formula  space group  theory  average ħω_LO [meV]
Pr<sub>2</sub>Ti<sub>2</sub>O<sub>5</sub>S<sub>2</sub>  I4/mmm  r2SCAN  57